Compound  Symmetry  Case  Theory  Electronic heat capacity coefficient γ [mJ/(mol K²)]
(0001)-oriented Ti$_2$Pd$_2$Sn surface  R$\bar{3}$m  9.5 Å thick film  PBEsol+DMFT  14.830
LuRu$_2$GeSi  I4mm  -  PBEsol+DMFT  5.770